First-principles data

FeW6O12 (R3) by r2SCAN → unit-cell volume (hexagonal axes) 737.6 Å³, number of formula units Z 3, volume per atom 12.94 Å³
hexagonal Zr6GaAl (P-6m2, #187) by PBEsol → unit cell volume 161.2 Å³, number of formula units Z 1
tetragonal Cs2K2Mg4SbP3 (I4mm, #107) by r2SCANh → unit cell volume 705.6 Å³, number of atoms in the cell 24
tetragonal LaAgAuGa2 (P4/nmm, #129) by HSE06 → unit cell volume 212.2 Å³, number of formula units Z 2, volume per atom 21.22 Å³
tetragonal Cu2InGaS4 (I-4, #82) by LDA → conventional cell volume (16 atoms) 301.8 Å³, volume per atom 18.86 Å³
orthorhombic YBi2 (Cmce, #64) by PBEsol → unit cell volume (Z = 8) 712.5 Å³
monoclinic ScIn2AlN4 (P2/m, #10) by PBE → conventional cell volume 91.97 Å³, number of formula units Z 1
cubic NaAu (Fd-3m, #227) by AM05+SOC → conventional cell volume 309.8 Å³, number of formula units Z 8
tetragonal HfTa3WC5 (I4mm, #107) by r2SCAN → conventional cell volume (20 atoms) 223.8 Å³, volume per atom 11.19 Å³
BaO6 (C2/m) by r2SCAN+rVV10 → volume of the unit cell 204.7 Å³, number of formula units Z 2
hexagonal KLiS (P63/mmc, #194) by LDA → unit cell volume 126.2 Å³, number of formula units Z 2
monoclinic C22H12S (P21, #4) by r2SCAN+rVV10 → unit cell volume (70 atoms) 658.0 Å³
rhombohedral RuIr3O8 (R-3, #148) by AM05 → unit cell volume (hexagonal axes, 36 atoms) 343.8 Å³, volume per atom 9.550 Å³
orthorhombic Sc2Ti3Si4 (Pnma, #62) by r2SCAN → unit cell volume (36 atoms) 592.6 Å³, volume per atom 16.46 Å³
monoclinic In3AlN4 (Cm, #8) by PBEsol → unit cell volume 234.4 Å³, number of formula units Z 2
ZrNbAs (P4/nmm) by r2SCAN → conventional cell volume 110.4 Å³, number of formula units Z 2, volume per atom 18.39 Å³
tetragonal Ti10TaNbSb4 (I-42m, #121) by r2SCAN → cell volume 568.4 Å³, number of atoms in the cell 32
rhombohedral TlZn8Co15S32 (R-3m, #166) by r2SCAN → volume of the conventional unit cell (hexagonal axes) 2705 Å³, number of formula units Z 3
EuNi3N3 (R-3) by r2SCAN → volume of the unit cell (hexagonal axes, Z = 12) 1096 Å³, volume per atom 13.05 Å³
hexagonal HfZr (P-6m2, #187) by PET-OMAD-S (machine-learned potential) → cell volume V (2 atoms) 44.14 Å³, volume per atom 22.07 Å³
cubic TiMnIrGe (F-43m, #216) by MACE-MPA-0+D3(BJ) (machine-learned potential) → volume of the conventional unit cell (16 atoms) 215.0 Å³, volume per atom 13.44 Å³
tetragonal LaTiSi (P4/nmm, #129) by r2SCAN → cell volume (Z = 2) 136.4 Å³, volume per atom 22.74 Å³
triclinic Co3V2O8 (P-1, #2) by r2SCAN → cell volume (13 atoms) 157.4 Å³
orthorhombic Na2AgAs (Cmcm, #63) by r2SCAN+rVV10 → volume of the conventional unit cell (16 atoms) 354.7 Å³
cubic Ni4TiPbO8 (F-43m, #216) by r2SCAN (remark: not the ground state) → volume of the unit cell 614.9 Å³, number of formula units Z 4
tetragonal PtTi (P4/mmm, #123) by PBEsol → cell volume V 30.77 Å³, number of formula units Z 1
In3AlAs4 (Cm) by PET-MAD-S 1.6 (machine-learned potential) → conventional cell volume 430.8 Å³, number of atoms in the cell 16
tetragonal CuMoSbO6 (P42nm, #102) by r2SCAN+U → volume of the unit cell (Z = 2) 198.4 Å³, volume per atom 11.02 Å³
rhombohedral BiAlO3 (R3c, #161) by optB88-vdW → unit cell volume (hexagonal axes, Z = 6) 345.3 Å³
rock-salt NpP by HSE06 → unit cell volume (8 atoms) 180.4 Å³, volume per atom 22.55 Å³
tetragonal TaCoAl2 (I-4m2, #119) by MACE-MPA-0 (machine-learned potential) → volume of the conventional unit cell (8 atoms) 116.3 Å³
rhombohedral TiSiC2 (R3m, #160) by PBE → conventional cell volume (hexagonal axes, 12 atoms) 142.1 Å³